* C20H12FeN8Pt in P-1, no. 2: r2SCAN+rVV10 CB effective mass mn* within the layers 18 m₀, electron DOS mass mde 15 m₀, CB effective density of states at 300 K 1.4e+21 per cm³, energy of the next conduction band above the lowest one 0.30 eV, hole eff. mass 3.0 m₀, in-plane effective mass of holes 2.0 m₀
* C8H6N2O2 in P-1: r2SCAN+rVV10 shortest H–N bond length 1.01 Å, shortest C–H bond length 1.08 Å, shortest C–N bond length 1.16 Å, shortest C–O bond length 1.24 Å, minimum C–C interatomic distance 1.37 Å
* AuLa2As2O in C2/m, no. 12: HSE06 with spin–orbit coupling intrinsic thermopower along the most conductive direction at 300 K -339 uV/K, intrinsic thermopower along the most conductive direction at 600 K -177 uV/K, intrinsic thermopower along the most conductive direction at 900 K -111 uV/K, intrinsic S at T = 300 K along the principal axis with the second-largest σ 314 uV/K, intrinsic S at T = 600 K along the principal axis with the second-largest σ 182 uV/K, intrinsic S at T = 900 K along the principal axis with the second-largest σ 147 uV/K
* Hf4AuC2Bi in P-6m2, no. 187: DFT (r2SCAN) number of electrons in occupied 5d states per Hf atom 3.0, occupied Hf 5d band centre relative to EF -3.17 eV, number of electrons in occupied 5d states per Au atom 9.5, occupied Au 5d band centre relative to EF -4.87 eV, number of electrons in occupied 2p states per C atom 3.3, occupied C 2p band centre relative to EF -3.80 eV
* BiMg2Na2As in P4mm, no. 99: r2SCAN+rVV10 shifted to the HSE06 gap refractive index n (λ → ∞) 2.98, high-frequency dielectric constant ε∞ 8.88, real part of the complex refractive index at 589 nm 3.54, long-wavelength birefringence 0.091, optical birefringence at 589 nm 0.297, photon energy hν at the 1 per micron onset of direct absorption 1.03 eV
* PbPo in F-43m, no. 216: DFT (LDA) (remark: doubtful: the gap is so narrow that the bands may be crossed or inverted) calculated E_gap 0.08 eV
* MnRb2H6 in Fm-3m, no. 225: r2SCAN shifted to the HSE06 gap photon energy hν at the 10 per micron onset of direct absorption 4.58 eV, α at 589 nm (direct transitions only) 0.00 per μm, photovoltaic efficiency limit of a 0.5 μm film from direct optical transitions 0.0 %
* Ru3W in Imm2, no. 44: DFT (r2SCAN) CIE 1976 lightness 85, a* 0.00, yellowness (b*) -1, C* (CIELAB color) 1